First-principles data

GdPt in Pnma / DFT-LDA / spin moment at the Gd site 6.92 Bohr magnetons